Computed values

Within r2SCAN, Sr₄Pd₃Au (Pmm2) is found to have a formation enthalpy of -0.67 eV atom⁻¹.

Zn4OSe3 (P-43m) was studied in r2SCAN, where its mean atomic volume equals 19.5 Å³/atom.

Within HSE06, NOF₃ (P-3m1) is found to have a calculated lowest direct bandgap of 7.47 eV.

a-Si₇₃C₂₇ (mass density 2.223 g cm⁻³) was studied in r²SCAN+rVV10 (remark: a learned potential made the glass; this method failed its lab check; its conductivities tend to be low), where its κ_AF at 300 K equals 0.697 W/(m K) and its coefficient of thermal diffusivity at 300 K equals 0.415 mm²/s.

Within r2SCAN, a neutral zinc vacancy defect in CaRhZn₂ (Cmcm) is found to have a vacancy-induced change in total magnetic moment of 0.00 μB.

Within r2SCAN, YAu2ZnGa (I-4m2) is found to have a nearest-neighbour bond length d(Au–Ga) of 2.64 Å, a nearest-neighbour bond length d(Au–Zn) of 2.64 Å and a nearest-neighbour bond length d(Y–Au) of 3.11 Å.

Within r2SCAN, Al₄BAs₃Sb₂ (R3m) is found to have a lowest ω_opt(Γ) (< 0 if imaginary) of 43.70 cm⁻¹.

Within r²SCAN+rVV10, KCuZrCl₆ (P-31c) is found to have a formation enthalpy of -1.84 eV atom⁻¹.

MnGeI₄ (C2/m) was studied in r²SCAN with spin–orbit coupling, where its Mn orbital moment for magnetization along the b axis equals 0.020 μB.

Within r2SCAN, YVFe₁₀Co (Imm2) is found to have a mean atoms-in-molecules (AIM) charge on Y of 1.66 e, a mean atoms-in-molecules (AIM) charge on V of 0.85 e, a mean atoms-in-molecules (AIM) charge on Fe of -0.20 e and a mean atoms-in-molecules (AIM) charge on Co of -0.50 e.

K₃Ce₂ScS₆ (C2/m) was studied in r²SCAN+rVV10, where its E_above_hull equals 23 meV per atom, its E_coh equals 4.94 eV atom⁻¹ and its calculated density equals 3.35 g/cm^3.

the Nb₅Ru (100) surface (Cmmm) was studied in r2SCAN, where its electron work function equals 4.47 eV.

Zn3HgSn8 (Pm-3m) was studied in HISS, where its calculated band gap equals 0.00 eV.

Within HSEsol, NiSO4·H2O (C2/c) is found to have a G (polycrystalline average) of 37.9 GPa, a Young's modulus (isotropic average) of 96.6 GPa, a ν_iso of 0.274, an elastic constant C11 of 180 GPa, an elastic constant C12 of 75.1 GPa and an elastic constant C13 of 41.9 GPa.

Ca₃MgPt₈ (R3m) was studied in r2SCAN, where its worst-axis ρ_0λ equals 13.8 ×10⁻¹⁶ Ω m².

Within r²SCAN+D3(BJ), C₇H₁₀O₅ (P2₁) (pressurized to 6 GPa) is found to have a lowest ω_opt(Γ) (< 0 if imaginary) of 64.65 cm⁻¹.